{"compound": "Cd₃(BO₃)(PO₄)", "space_group": "Pna2₁", "method": "r²SCAN", "hole effective mass along the a axis [m_0]": 2.8, "hole effective mass along c [m_0]": 4.6, "mh* (∥ b) [m_0]": 7.1}
{"compound": "Al₂InBNP₃", "space_group": "Cm", "method": "PBEsol", "calculated Eg [eV]": 0.00}
{"compound": "ScInO₃", "space_group": "R3̄", "system": "V(In) center, at the defect's most favorable μ limit", "method": "r²SCAN with HSE06 band edges", "remark": "further charges may be stable", "charge-state +2 formation energy (EF at the VB maximum) [eV]": 3.17, "charge-state +1 formation energy (EF at the VB maximum) [eV]": 4.38, "charge-state 0 formation energy (EF at the VB maximum) [eV]": 6.05, "charge-state -1 formation energy (EF at the VB maximum) [eV]": 7.47, "charge-state -2 formation energy (EF at the VB maximum) [eV]": 8.70, "charge-state -3 formation energy (EF at the VB maximum) [eV]": 10.60}
{"compound": "LiEu₂IrO₆", "space_group": "P2₁/c", "method": "r²SCAN", "single-crystal elastic constant C46 [GPa]": 3.8}
{"compound": "Zr₄V₂C₃N₃", "space_group": "P3m1", "system": "Mo(V) center (next to 6 N), 1/6 substitution", "method": "OFR2", "remark": "doubtful: it includes the strain energy of another functional's geometry", "substitution energy E_sub [eV]": 1.14}
{"compound": "ScHf2Zn6", "space_group": "P6/mmm", "method": "r²SCAN", "single-crystal elastic constant C11 [GPa]": 225, "single-crystal elastic constant C12 [GPa]": 53.0, "single-crystal elastic constant C13 [GPa]": 69.3, "single-crystal elastic constant C33 [GPa]": 166, "single-crystal elastic constant C44 [GPa]": 76.2}
{"compound": "CrMnIrSi", "space_group": "F-43m", "method": "r²SCAN", "silicon 3p occupation number per atom": 3.0, "occupied Si 3p band center relative to the Fermi level [eV]": -5.47}
{"compound": "Cs₂RbNpF₈", "space_group": "I4̄m2", "method": "r²SCAN", "magnetic polarization J [T]": 0.092}